DFT results

r2SCAN with HSE06 band edges run on orthorhombic La4SiO8 in Pnma, #62, O vacancy defect (Vac_O), site 8d at 0.0 0.51 0.26 finished: no-phonon line energy for hole trapping by the defect in charge state +1 = 3.81 eV, relaxation energy for hole capture in charge state +1 = 1.04 eV, mean phonon energy Eph for capture of a hole by the +1 charge state = 47 meV, lower-bound Huang-Rhys factor for capture of a hole by the defect with charge +1 = 22.2, classical energy barrier for hole capture by multiphonon emission at charge +1 = 1.85 eV, peak emission energy Eem for hole capture at charge +1 (if radiative) = 2.77 eV
r²SCAN run on AgAlSiS4 in I-4 finished: conduction-band Fröhlich electron–phonon coupling constant = 0.802, electron polaron stabilization energy = 34 meV, effective mass of the electron polaron = 0.43 m_e, Fröhlich α (holes) = 1.82, binding energy of the hole polaron = 77 meV, effective LO phonon energy ħω_LO = 41 meV
r2SCAN+rVV10 run on monoclinic Tl2TeI4Cl2 in C2/m, #12 finished: absolute value of eQV_zz/h at the iodine nucleus = 867 MHz, max. NQR freq. (I) = 259 MHz, principal component of the electric field gradient at the chlorine site = 16.3 ×10²¹ V/m², EFG asymmetry (Cl) = 0.12, absolute value of eQV_zz/h at the chlorine nucleus = 32.3 MHz, max. NQR freq. (Cl) = 16.2 MHz
r²SCAN run on UNi2In in Fm-3m finished: N(EF) including spin-orbit coupling = 1.11 per eV per atom